Crystal & Space group & Functional & Remark & Formation energy [eV/atom] & observed \\
\hline
CsCr3S5 & C2/m & DFT (PBE) & - & -0.81 & - \\
MgPdP (magnesium palladium phosphide) & Pnma & r2SCAN meta-GGA & - & -0.65 & - \\
intermetallic Ta$_{2}$RuAg & I4/mmm & r2SCAN meta-GGA & - & 0.10 & - \\
NaVH5 & P4/nmm & DFT (PBE) & - & -0.08 & - \\
CaZn$_{2}$As$_{2}$ (calcium zinc arsenide) & P$\bar{3}$m1 & r2SCAN meta-GGA & - & -0.81 & - \\
W$_{2}$MoS$_{4}$Se$_{2}$ & Cm & DFT-LDA & doubtful: it includes the strain energy of another functional's geometry & -0.90 & - \\
AgI & R3m & r2SCAN+D4 & - & -0.25 & AgI (phase not stated): formation enthalpy = -14.99 kcal/mol (calorimetry) \\
intermetallic LiIrIn$_{2}$ & Fm$\bar{3}$m & r2SCAN meta-GGA & - & -0.41 & - \\
intermetallic Hf$_{2}$Ga & I4/mcm & PET-OMAD-S (machine-learned potential) & - & -0.45 & - \\
HgPO2F2 & #2 & vdW-DF3-opt2 & - & -1.98 & - \\
Li3Pt3H2 & Cmmm & DFT (PBEsol) & - & -0.46 & - \\
potassium azide (KN$_{3}$) & C2/m & r2SCAN meta-GGA & - & -0.17 & KN3 (I4/mcm): formation enthalpy = -0.33 kcal/mol, or -0.00358 eV/atom \\
EuIn2O4 & Fd-3m & r2SCAN+rVV10 & - & -2.27 & - \\
intermetallic Mn$_{2}$NiAl & P4/mmm & r2SCAN+rVV10 & - & -0.31 & - \\
FeGa$_{2}$Se$_{4}$ (iron gallium selenide) & I$\bar{4}$ & r2SCAN+rVV10 & - & -0.59 & - \\
bronze-phase titanium dioxide & - & r2SCAN meta-GGA & - & -3.33 & TiO2 (phase not stated): formation enthalpy = -218 kcal/mol (291 K, crystalline) \\
ordered Ga$_{0.5}$Al$_{0.5}$P & P3m1 & PBEsol+D3(BJ) & - & -0.42 & - \\
K3BaFeO3 & Cmcm & r2SCAN meta-GGA & - & -1.61 & - \\
copper tungsten sulfide (Cu$_{2}$WS$_{4}$) & P$\bar{4}$2m & r2SCAN+D4 & - & -0.52 & - \\
RbRuP (rubidium ruthenium phosphide) & P4/nmm & rev-vdW-DF2 & - & -0.53 & - \\
YNi$_{3}$Mn$_{4}$O$_{12}$ (yttrium nickel manganese oxide) & Im$\bar{3}$ & r2SCAN meta-GGA & - & -1.98 & - \\
WMoCSi & P3m1 & MACE-MPA-0 (machine-learned potential) & - & -0.06 & - \\
Mg2AgRh & Fm-3m & DFT (PBEsol) & - & -0.34 & - \\
thorium nitride fluoride (ThNF) & P4/nmm & r2SCAN+rVV10 & - & -3.17 & - \\
Cs2Rb3AgSb2 & R-3m & r2SCAN+rVV10 & - & -0.54 & - \\
intermetallic LaMgZn & P$\bar{6}$2m & DFT (PBE) & - & -0.27 & - \\
GeB$_{2}$O$_{5}$ & P3$_{2}$21 & r2SCAN meta-GGA & - & -2.23 & - \\
CsYO$_{2}$ (cesium yttrium oxide) & P6$_{3}$/mmc & r2SCAN+rVV10 & - & -2.97 & - \\
Ba$_{6}$Lu$_{2}$W$_{3}$O$_{18}$ (barium lutetium tungsten oxide) & R$\bar{3}$m & r2SCAN meta-GGA & - & -3.14 & - \\
Y$_{2}$ZrO$_{5}$ (yttrium zirconium oxide) & P2$_{1}$/c & r2SCAN meta-GGA & - & -3.80 & - \\
Rh$_{3}$P (rhodium phosphide) & Pnma & r2SCAN meta-GGA & - & -0.49 & - \\
Fe$_{5}$B (iron boride) & Cmcm & r2SCAN meta-GGA & - & -0.10 & - \\